First-principles data

With HSE06, we obtain for the Y-Au-Sn compound YAu2Sn2 (P4/nmm, #129) (lattice fixed to that of YCu2Sn2) a density of states within about 0.2 eV of the Fermi energy of 0.287 states/eV per atom.

With MS1, we obtain for v_As^{0} (4-fold site) in yttrium nickel copper arsenide Y2Ni4CuAs3 (P-4m2, #115) (30-atom simulation cell) (remark: doubtful: the average over energy may be far from the value at the Fermi level itself, and can even change the other way) a density of states within about 0.4 eV of the Fermi energy of 0.628 states/eV per atom.

Calculations on the iron aluminum boride Fe21Al2B6 (Fm-3m, #225) with r²SCAN + SOC yield an aluminum orbital moment m_orb for S ∥ a of 0.003 μ_B.

With r2SCAN, we obtain for the rhodium iron germanide Rh2FeGe (I4/mmm, #139) a volume scaling exponent of the magnetic moment of 0.31 and a bulk modulus of elasticity of 221 GPa.

With HSE06 + SOC, we obtain for holes in barium yttrium scandium sulfide Ba3YScS6 (R-3c, #167) a maximum power factor divided by relaxation time at 300 K of 12 ×10¹⁰ W/(m K² s), a maximum power factor divided by relaxation time at 600 K of 23 ×10¹⁰ W/(m K² s) and a maximum power factor divided by relaxation time at 900 K of 30 ×10¹⁰ W/(m K² s).

With r²SCAN+rVV10, we obtain for the potassium gold antimonide K2AuSb (Cmcm, #63) an E_hull of 0.0 meV/atom, a cohesive energy per atom of 2.70 eV/atom, a mass density of 5.01 g/cm³ and a SOC-corrected formation energy of -0.576 eV/atom.

With r2SCAN, we obtain for Cs2AgZn(SCN)5 (Pmn2_1, #31) a C11 of 24.1 GPa, a C12 of 9.2 GPa, a C13 of 11.1 GPa, a C22 of 17.0 GPa, a C23 of 6.2 GPa and a C33 of 18.4 GPa.

With r2SCAN, we obtain for the copper tungsten oxide CuWO4 (P-1, #2) (temp. 600 K) a κph of 2.7 W/(m K), an isotopically pure lattice thermal conductivity of 2.7 W/(m K), a polycrystalline lattice thermal conductivity (100 nm grain size) of 2.2 W/(m K), a lattice heat diffusivity of 1.0 mm²/s, a heat capacity at constant volume (Cv) of 2.66 MJ/(m³ K) and a heat-capacity-weighted mean anharmonic linewidth relative to frequency (%) of 4.7.

Calculations on Pd(001) on Sc2Si2O7(110) (thortveitite structure) with r²SCAN+rVV10 with HSE06 band edges yield an Ec − EF at the interface of 2.50 eV.

Calculations on the lanthanum copper silver germanide La2CuAgGe2 (P-6m2, #187) with PBEsol yield a B0 of 82 GPa.

With HSE06, we obtain for a Cl_C-P_C pair in 4H-SiC (remark: Cl_C–P_C(+4) may not be converged; shallow levels aren't counted) a highest stable charge state q_max of 4 e.

Experiment gives SiO2 (amorphous) a refractive index of 1.46 (infrared). Experiment gives SiO2 (quartz (amethyst), P3121) a size of the birefringence of 0.009 (single crystal). With r²SCAN with independent particles and HSE06's gap, at long wavelengths, we obtain for SiO2 (C2/m, #12) (gap: HSE06, wavelength: 589, thickness: 500) a static refractive index in the independent-particle approximation of 1.55 and a long-wavelength birefringence in the independent-particle approximation of 0.076.

Calculations on the Sc-Ti-Al compound ScTiAl4 (F-43m, #216) with r2SCAN yield a formation enthalpy of -0.45 eV/atom.

Calculations on the (001) surface of Ca-In-Bi compound CaIn3Bi2 (C2/c, #15) (17.9 Å thin film) with r2SCAN (remark: doubtful: the cells may differ in a second way, such as a distortion that only some of them made, so their differences needn't come from the stated change) yield a work function of 3.97 eV.

Calculations on the bismuth nickel chromium oxide Bi2NiCrO6 (P2_1/c, #14) with r²SCAN+U yield a plasma frequency ωp of 1.36 eV, a Fermi velocity vF (rms) of 2.00 ×10⁵ m/s, a ρλ of 55.2 ×10⁻¹⁶ Ω m², a min. plasma freq. of 1.23 eV, a maximum plasma frequency of 1.51 eV and a ρ0λ along the best axis of 44.2 ×10⁻¹⁶ Ω m².

With r2SCAN, we obtain for VCrB4 (P6/mmm) a G of 215 GPa and a Young's modulus of elasticity of 503 GPa.